Computed values

When Nb2Ru3In (P4/mmm, No. 123) is calculated with r2SCAN, the states at the Fermi level is 0.64 per eV per atom.
We ran r2SCAN on LaY2Ge4 (Immm, No. 71) and found that its formation energy is -0.87 eV per atom.
We ran r2SCAN on Zr6C2N (P-31m, No. 162) and found that its formation energy is -0.91 eV per atom.
When TiV2CN2 (P3m1, No. 156) is calculated with AM05, the density of states within about 0.2 eV of the Fermi level is 0.818 states/eV per atom and the largest spin moment on one atom is 0.018 μB.
When Zn2MnWO6 (P21/c, No. 14) is calculated with HSE06, the calculated least direct gap is 2.66 eV and the calculated band gap with spin-orbit coupling is 2.52 eV.
We ran r²SCAN+rVV10 on Te0.43Si0.37Sb0.2 glass (remark: a learned potential made the glass) and found that its density is 4.62 g/cm³.
We ran r2SCAN on Sr2PtAu (P21/m, No. 11) and found that its elastic constant (C11) is 81.1 GPa, its elastic constant (C12) is 41.1 GPa, its elastic constant (C13) is 31.5 GPa, its elastic constant (C22) is 79.6 GPa, its elastic constant (C23) is 40.0 GPa and its elastic constant (C33) is 71.0 GPa.
We ran r²SCAN+rVV10 with HSE06 band edges on 1L-Mo0.5W0.5Te2/1L-SnSe2 (remark: unreliable, as it has next to no gap; this method failed a lab check: barrier for holes) and found that its hole barrier from the lower sheet into the upper is -1.25 eV.
When KAcSnPbSe4 (I-4m2, No. 119) is calculated with r2SCAN, the hole mass (harmonic mean over directions) is 0.121 m_e.
We ran HSE06 on substitutional Y on the Si site (Y_Si) in O-Si-N glass (36.4 at.% Si and 18.2 at.% N, balance O) (remark: this method failed its lab check in oxides; a learned potential made the glass; HSE06 spreads holes too much in silica) and found that its standard deviation over sites of the transition level above valence band (0/-1) is 0.23 eV.
We ran r2SCAN on BaRuO5 (R-3c) and found that its static dielectric constant is 10.4.
We ran r²SCAN+rVV10 on the (001) facet of (NH4)2K10LiZn6RhF28 (P1, No. 1) and found that its surface energy is 0.33 J/m².
We ran HSE06 on BiInSe2 (R3m) and found that its calculated smallest direct gap is 0.801 eV.
When BeInAsTe (R3m) (temperature: 300) is calculated with r²SCAN+rVV10, the lattice thermal conductivity along c at 300 K by the Boltzmann equation in r2SCAN is 16.22 W/(m K) and the rise in the lattice thermal conductivity in r2SCAN with dispersion forces at 300 K with one isotope of each element is 4.0 %.
When InGaSiF6 (P3m1, No. 156) is calculated with r2SCAN, the energy above hull is 71 meV/atom, the cohesive energy is 4.36 eV/atom and the density is 3.92 g/cm³.
When Zr9Mo4S (P63/mmc, No. 194) is calculated with r2SCAN, the electrons per atom (filled shells, Zr 4d) is 3.0, the band centre from the Fermi level (filled shells, Zr 4d) is -1.67 eV, the electrons per atom (filled shells, Mo 4d) is 5.3, the band centre from the Fermi level (filled shells, Mo 4d) is -2.16 eV, the electrons per atom (filled shells, S 3p) is 4.5 and the band centre from the Fermi level (filled shells, S 3p) is -6.02 eV.
When Pmc21 ScAlN2(010) [wurtzite (10-10)] on P63/m Ba4Ta2O9(10-10) is calculated with r²SCAN+rVV10 with HSE06 band edges, the valence offset (film less substrate) is 0.888 eV and the conduction offset (film less substrate) is -0.502 eV.
We ran PBEsol+DMFT on MoPt2-type VPt2 (Immm, No. 71) and found that its largest lasting moment of a d shell in the paramagnet is 0.318 μB, its largest instantaneous moment of a d shell is 1.910 μB and its mass enhancement of the quasiparticles is 1.268.
We ran r²SCAN+rVV10 on FeAgSb6 (C2/m, No. 12) and found that its nearest neighbours (Fe–Sb) is 2.51 Å and its nearest neighbours (Ag–Sb) is 2.72 Å.
When ordered Cd0.6Mg0.4Se0.8Te0.2 (Imm2, No. 44) is calculated with r²SCAN+D3(BJ)-ATM+SOC, the calculated band gap is 1.30 eV.
When LaYCo2Ni6B2 (P6/mmm, No. 191) (double counting: fixed, kelvin: 600) is calculated with PBEsol+DMFT at 600 K with a fixed double counting, the magnetic ions' share of the states at the poorer edge of the gap by DMFT, taken as 0 if there is no gap or a wide band sets it is 0.00 %.
When V6RhSn (Pm-3, No. 200) is calculated with r2SCAN, the volume is 14.3 Å³ per atom.
When TbPtSn (Pnma, No. 62) is calculated with r2SCAN, the plasma frequency is 3.75 eV, the rms Fermi velocity is 5.13 ×10⁵ m/s, the resistivity times mean free path is 19.2 ×10⁻¹⁶ Ω m², the lowest plasma frequency is 3.06 eV, the highest plasma frequency is 4.68 eV and the resistivity times mean free path along best axis is 12.0 ×10⁻¹⁶ Ω m².
When Ta5Mo3 (C2/m) is calculated with r2SCAN, the width of hyperbolic range is 0.00 eV and the mean interband ε2 from 800 to 2500 nm is 40.